Computed values

With DFT (r2SCAN), we obtain for β-N4Si3 [No. 176] (under uniaxial strain of +2% in the [0001] direction) an energy relative to the unstrained structure of 6.595 meV per atom and a σ_uniaxial (tensile > 0) of 10.04 GPa.
Calculations on SnSi7 [R3] (+4.5% biaxial strain in the (0001) plane, other dimensions held) with MS2 yield an energy relative to the unstrained structure of 46.68 meV per atom and an average in-plane stress (tensile positive) of 7.658 GPa.
With DFT (r2SCAN), we obtain for scrutinyite (O2Pb) ([001] axis strained by +1.6%, remaining dimensions unchanged) an energy relative to the unstrained structure of 1.821 meV per atom and a σ_uniaxial (tensile > 0) of 3.090 GPa.
With MACE-MPA-0 (machine-learned potential), we obtain for C6Si3Ti2V [No. 156] (under uniaxial strain of +2% in the [11-20] direction) an energy relative to the unstrained structure of 2.932 meV per atom and a σ_uniaxial (tensile > 0) of 4.018 GPa.
Calculations on antiperovskite InLa3N (biaxially strained by +3% in the (001) plane) with PET-OMat-S (machine-learned potential) yield an energy relative to the unstrained structure of 19.16 meV per atom and an average in-plane stress (tensile positive) of 3.570 GPa.
With DFT (r2SCAN), we obtain for Sc4In2GaN7 [I4mm] (+2.4% uniaxial strain along [001], other dimensions held) an energy relative to the unstrained structure of 6.145 meV per atom and a σ_uniaxial (tensile > 0) of 7.064 GPa.
Calculations on ordered InSe0.25S0.75 [No. 8] (biaxially strained by +1% in the (100) plane) with r²SCAN+D3(BJ) yield an energy relative to the unstrained structure of 1.549 meV per atom and an average in-plane stress (tensile positive) of 0.894 GPa.
With rVV10, we obtain for Al2Mg2S3Te2 [No. 164] (biaxially strained by -2.4% in the (0001) plane) an energy relative to the unstrained structure of 10.10 meV per atom and an average in-plane stress (tensile positive) of -2.841 GPa.
Calculations on InK2O4Sc [No. 187] (biaxially strained by +1% in the (0001) plane) with DFT (PBEsol) yield an energy relative to the unstrained structure of 1.956 meV per atom and an average in-plane stress (tensile positive) of 2.467 GPa.
With DFT (PBEsol), we obtain for Cr2Ir [No. 63] (biaxially strained by -3% in the (001) plane) an energy relative to the unstrained structure of 26.28 meV per atom and an average in-plane stress (tensile positive) of -14.34 GPa.
Calculations on AlPd2Y [No. 194] (biaxially strained by +2% in the (0001) plane, cell otherwise fixed) with PET-OMAD-S (machine-learned potential) yield an energy relative to the unstrained structure of 11.34 meV per atom and an average in-plane stress (tensile positive) of 4.738 GPa.
Calculations on Hg3SSe5Zn3 [No. 156] (biaxially strained by +2.4% in the (0001) plane) with Stillinger-Weber (force field) yield an energy relative to the unstrained structure of 10.10 meV per atom and an average in-plane stress (tensile positive) of 2.676 GPa.
With DFT (r2SCAN), we obtain for O8Pb2Ti3 [No. 12] (biaxially strained by +1.5% in the (010) plane) an energy relative to the unstrained structure of 2.580 meV per atom and an average in-plane stress (tensile positive) of 1.956 GPa.
Calculations on N5Sc4Y [No. 166] (under uniaxial strain of -1% in the [1-100] direction) with DFT (r2SCAN) yield an energy relative to the unstrained structure of 1.597 meV per atom and a σ_uniaxial (tensile > 0) of -3.856 GPa.
With EAM (force field), we obtain for AuPd2Pt [No. 123] (biaxially strained by +3% in the (001) plane, cell otherwise fixed) an energy relative to the unstrained structure of 33.29 meV per atom and an average in-plane stress (tensile positive) of 10.40 GPa.
With BEEF-vdW, we obtain for CSi9Sn4 [No. 8] (under uniaxial strain of +0.8% in the [001] direction) an energy relative to the unstrained structure of 0.593 meV per atom and a σ_uniaxial (tensile > 0) of 1.099 GPa.